Simulation summary

| compound | space group | method | result |
|---|---|---|---|
| Ca3LuTi4O12 | Pm | r2SCAN+U | unit cell volume (Z = 1) 223.2 Å³ |
| Cs2GeCl5Br | I4mm | DFT (PBEsol) | volume of the conventional unit cell 546.5 Å³; number of formula units Z 2; volume per atom 30.36 Å³ |
| ScCoH6 | C2/m | r2SCAN meta-GGA | cell volume (32 atoms) 208.6 Å³; volume per atom 6.520 Å³ |
| Sc2InGaO6 | R3 | r2SCAN+D3(BJ) | volume of the unit cell (hexagonal axes) 340.2 Å³; number of formula units Z 3 |
| Ni3O4 | Cmmm | r2SCAN+U | cell volume (14 atoms) 138.7 Å³; volume per atom 9.910 Å³ |
| BeScAlS4 | Pnma | r2SCANh | cell volume (Z = 4) 507.9 Å³ |
| V2O5 | I4/mmm | DFT (PBEsol) | volume of the unit cell (14 atoms) 213.0 Å³ |
| ZnPbSi4N2 | P-6m2 | r2SCAN+rVV10 | volume of the unit cell 130.1 Å³; number of formula units Z 1 |
| CaHfCu2 | P4/mmm | HSE06 hybrid DFT | unit cell volume 79.01 Å³; number of formula units Z 1; volume per atom 19.75 Å³ |
| TaPt3 | P21/m | optB86b-vdW | unit cell volume 250.4 Å³; number of formula units Z 4; volume per atom 15.65 Å³ |
| Ga4AlP2Sb3 | Cm | HSE06 hybrid DFT | cell volume V 504.1 Å³; number of formula units Z 2 |
| La2CoVO6 | P21/c | r2SCAN+U | unit cell volume (Z = 2) 242.6 Å³ |
| BaSrCo2O6 | P-6m2 | r2SCAN meta-GGA | unit cell volume 124.5 Å³; number of atoms in the cell 10; volume per atom 12.45 Å³ |
| V5Ge3 | I4/mcm | HSE06 hybrid DFT | cell volume V (32 atoms) 457.3 Å³ |
| Ba2CuO3 | Immm | r2SCAN+rVV10 | cell volume V 201.7 Å³; number of atoms in the cell 12 |
| Hf2Mo2C3N | Pmmm | HSE06 hybrid DFT | cell volume V (8 atoms) 90.41 Å³ |
| Ag3AsSe4 | Pmn21 | r2SCAN meta-GGA | volume of the conventional unit cell (16 atoms) 404.5 Å³ |
| ScZr2N3 | C2/m | PET-OMat-S (machine-learned potential) | cell volume V 143.1 Å³; number of atoms in the cell 12 |
| GaAlO3 | R32 | DFT (PBE) | volume of the conventional unit cell (hexagonal axes) 282.6 Å³; number of atoms in the cell 30 |
| InGaS2Se | Cmc21 | r2SCAN+D3(BJ) | unit cell volume 466.6 Å³; number of atoms in the cell 20; volume per atom 23.33 Å³ |
| CoInSb | F-43m | HISS | volume of the unit cell 222.3 Å³; number of atoms in the cell 12 |
| InTe3 | Cmcm | r2SCAN+rVV10 | cell volume V (16 atoms) 491.4 Å³ |
| LaFe2Ge2 | I4/mmm | DFT-LDA | cell volume 162.3 Å³; number of formula units Z 2; volume per atom 16.23 Å³ |
| CrZrTaC3 | Imm2 | r2SCAN meta-GGA | volume of the unit cell 134.9 Å³; number of formula units Z 2 |
| Rh2Co4CuAl7 | Amm2 | MACE-MPA-0 (machine-learned potential) | unit cell volume (Z = 2) 347.3 Å³ |
| YAG (Y3Al5O12) | Ia-3d | PBEsol, at 300 K with vibrations, on the crystal relaxed again in that | unit cell volume 1744 Å³; number of formula units Z 8 |
| VF4 | Cmce | r2SCAN+U+rVV10 | unit cell volume (Z = 4) 244.0 Å³ |
| PbAs2I8 | P-1 | r2SCAN+rVV10 | volume of the conventional unit cell 438.6 Å³; number of formula units Z 1 |
| AgCdO2 | C2/m | r2SCAN meta-GGA | cell volume (16 atoms) 208.2 Å³ |
| Ag8AuTa7F48 | C2/m | r2SCAN meta-GGA | unit-cell volume 1847 Å³; number of formula units Z 2 |
| Ni3ZnSi2 | P6/mmm | r2SCAN meta-GGA | unit-cell volume 77.16 Å³; number of formula units Z 1 |
| UCu2Ge2 | I4/mmm | r2SCAN meta-GGA | cell volume V 171.0 Å³; number of atoms in the cell 10; volume per atom 17.10 Å³ |